## perite PbBiO2Cl
DFT (PBEsol) results
cell volume V: 383.2 Å³
number of formula units Z: 4

## ordered Sc2Se1.75S1.25 [C2]
PET-MAD-S 1.6 (machine-learned potential) results
conventional cell volume (40 atoms): 919.4 Å³

## BaLaF5 [P4/mmm]
DFT (r2SCAN) results
cell volume V: 108.9 Å³
number of atoms in the cell: 7

## CuAu-ordered InGaSb2 [P-4m2]
DFT (PBEsol) results
volume of the conventional unit cell: 125.6 Å³
number of atoms in the cell: 4
volume per atom: 31.41 Å³

## Ga3Al2P2Sb3 [R3m]
r2SCAN+SOC results
unit cell volume (hexagonal axes, 30 atoms): 759.0 Å³

## Sr2(NO3)(OH)3 [P-62m]
DFT (r2SCAN) results
volume of the conventional unit cell: 134.0 Å³
number of formula units Z: 1

## CaSnAs2 [I-42d]
r2SCAN+D3(BJ)-ATM results
unit cell volume: 463.3 Å³
number of atoms in the cell: 16

## Ge5O(AsO4)6 [R-3c]
r2SCAN+rVV10 results
unit-cell volume (hexagonal axes, Z = 6): 2966 Å³

## ilmenite-type ZnSnO3
r2SCANh results
cell volume (hexagonal axes, Z = 6): 339.0 Å³
volume per atom: 11.30 Å³

## V16AlIn [C2/m]
DFT (PBEsol) results
volume of the unit cell: 488.4 Å³
number of formula units Z: 2

## La4Zr3ScBi2Sb2 [C2]
DFT (r2SCAN) results
volume of the unit cell (24 atoms): 697.8 Å³

## Fr2WOCl5 [I4mm]
DFT (r2SCAN) results
volume of the unit cell (18 atoms): 565.9 Å³

## IrAgCuAl9 [P4mm]
DFT (PBE) results
unit cell volume (12 atoms): 186.2 Å³

## V2AlZn5 [C222]
hybrid DFT (HSE06) results
unit cell volume: 242.2 Å³
number of atoms in the cell: 16

## MnFeCoSn [Pmmm]
DFT (PBEsol) results
unit cell volume (Z = 1): 52.62 Å³

## In7N2P3As2 [Cm]
DFT (PBEsol) results
unit-cell volume: 633.9 Å³
number of formula units Z: 2
volume per atom: 22.64 Å³

## Li2TlAsI6 [R-3]
DFT (PBEsol) results
volume of the unit cell (hexagonal axes): 1075 Å³
number of atoms in the cell: 30

## HfTaSnSe6 [P3m1]
rev-vdW-DF2 results
volume of the conventional unit cell (9 atoms): 218.8 Å³

## LuCo2BGe [I4mm]
MACE-MPA-0 (machine-learned potential) results
unit cell volume (10 atoms): 130.2 Å³
volume per atom: 13.02 Å³

## Sr2TiSnO6 [P4/mmm]
PET-OMat-S (machine-learned potential) results
conventional cell volume: 131.0 Å³
number of formula units Z: 1

## Ga2InN2Sb [Cm]
PET-OMat-S (machine-learned potential) results
unit-cell volume: 213.3 Å³
number of formula units Z: 2

## Mn2CrCo6Ge3 [C2/m]
PET-OMat-S (machine-learned potential) results
unit cell volume: 285.9 Å³
number of formula units Z: 2

## cubic perovskite CsSnBr3
PET-OMat-S (machine-learned potential) results
cell volume V (5 atoms): 205.6 Å³
volume per atom: 41.11 Å³

## Au4CuSn4 [I-42m]
DFT (PBEsol) results
volume of the conventional unit cell: 386.1 Å³
number of formula units Z: 2

## CaAl2HfO6 [Imm2]
DFT (PBE) results
unit cell volume: 204.1 Å³
number of formula units Z: 2

## CuP2 [Pca21]
hybrid DFT (HSE06) results
cell volume V (24 atoms): 395.3 Å³
volume per atom: 16.47 Å³

## K2HgSiSe4 [I-42m]
vdW-DF2 results
unit-cell volume (16 atoms): 483.8 Å³
volume per atom: 30.24 Å³

## NaSr2O6Cl [Fm-3m]
DFT (PBE) results
cell volume V: 484.0 Å³
number of formula units Z: 4

## BaTi3Sb4 [Fmmm]
r2SCAN+rVV10 results
cell volume V (64 atoms): 1567 Å³

## monoclinic WO3 [P21/c]
DFT (r2SCAN) results
unit cell volume (32 atoms): 430.6 Å³

## Pt5InP [P4/mmm]
PET-OMat-S (machine-learned potential) results
unit cell volume: 113.0 Å³
number of atoms in the cell: 7

## MnFeCo3Ni3 [P4mm]
PET-OMat-S (machine-learned potential) results
cell volume V: 88.70 Å³
number of formula units Z: 1
volume per atom: 11.09 Å³